Simulation summary

| Compound | Symmetry | Case | Functional | Result |
|---|---|---|---|---|
| Mn3SeS2 | I4/mmm | - | HSE06+D3 | magnetization M 0.00 Bohr magnetons per atom |
| Na₃W₄O₁₃ | I4/mmm, tetragonal | - | r2SCAN meta-GGA | ρ 6.93 g/cc; formation energy ΔEcp relative to the most competing phases 41 meV/atom; crystal binding energy relative to isolated atoms 5.90 eV/atom; DOS at the Fermi level 0.06 per eV per atom |
| Mg4PbSi | P4/mmm | - | PET-OMAD-S (machine-learned potential) | bulk modulus B 45 GPa |
| CaLa₂SnO₆ | P2₁/c, monoclinic | temperature: 300 | r2SCAN meta-GGA | lattice thermal conductivity along the most conductive direction at 300 K (BTE, r2SCAN) 3.35 W m-1 K-1; κL (avg., isotopically pure, 300 K, r2SCAN-BTE) 3.08 W m-1 K-1; four-phonon (4ph) share of scattering among the phonons responsible for heat transport at 300 K from the Peierls–Boltzmann equation in r2SCAN 11 %; Λ50 at 300 K (phonon BTE, r2SCAN) 45.7 nm |
| gallium-doped silicon grown at 900 °C with a dopant concentration of 10^19.3 cm⁻³ | - | - | VASP (PBEsol) | log10 of the p-type carrier density in 1/cm³ 19.30; acceptor level EA 0.0362 eV; log₁₀(compensating charge density/cm⁻³) 12.64; log₁₀(solubility/cm⁻³) 19.88; dopant supersaturation -0.162 eV |
| Zr2Au2In | P4/mbm | - | r2SCAN meta-GGA | ρ 11.14 g/cc; formation energy ΔEcp relative to the most competing phases 45 meV/atom; crystal binding energy relative to isolated atoms 4.70 eV/atom; DOS at the Fermi level 0.50 per eV per atom |
| Hf3ZrO8 | Pmm2 | Ta substituting for Hf (site 2 of 2), 1 in 6 | DFT (PBEsol) | lattice parameter along the a axis 3.559 Å; lattice parameter b 7.127 Å; lattice constant c 5.125 Å; average distance from the dopant site to its 4 nearest neighbors 2.009 Å; change in average atomic volume -0.304 % |
| BaTe₂ | I4/mcm, tetragonal | - | r2SCAN meta-GGA | calculated Eg 0.75 eV |
| Cs2TeF6 | P-3m1 | - | DFT (PBE) | calculated smallest direct gap 4.07 eV |
| LaRuC | P4/nmm | - | DFT (PBEsol) | ρ 7.416 g/cc; mean NN distance 2.396 Å; lattice parameter along the a axis 3.710 Å; lattice constant c 8.197 Å; mean distance d_avg of the 4 nearest atoms from the C site 2.104 Å |
| LiCuO | I4/mmm, tetragonal | - | HSE06 hybrid DFT | calculated smallest direct gap 2.97 eV |
| CaMg₂GaN₃ | P6₃/mmc, hexagonal | - | r2SCAN meta-GGA | formation energy -0.80 eV/atom |